DFT results

Crystal & Space group & Functional & Electron effective mass m* (in-plane) [m0] & n-type DOS effective mass [m0] & Effective density of states in the conduction band at 300 K [cm^-3] & CB1–CB2 separation within the CBM spin channel [eV] & Hole mass [m0] & in-plane hole mass [m0] \\
\hline
CmBr3 & Cmcm & r²SCAN+rVV10 & 9.6 & 7.7 & 5.4e+20 & 0.00 & 1.0 & 0.78 \\